Simulation summary

Calculations on SrPtAl$_{2}$ (space group R-3m) with r²SCAN yield a density of states within about 0.2 eV of the Fermi level of 0.678 states/eV per atom and a mean Fermi velocity of 4.118 10⁵ m/s.

With HSE, we obtain for Sr$_{3}$AcRhO$_{6}$ (space group R-3c) a calculated band gap of 3.6 eV.

With r²SCAN, we obtain for BaSr$_{2}$Ge$_{3}$O$_{9}$ (space group P-1) an isochoric specific heat at 298 K of 0.428 J/(g K).

Calculations on CGe5Si2 (space group Pmm2) with GFN1-xTB (tight binding) yield a volume of 20 Å³ per atom.